{"compound": "cupric molybdate-III", "method": "HSEsol", "remark": "not the ground state", "magnetic moment [μB/formula unit]": 1.00}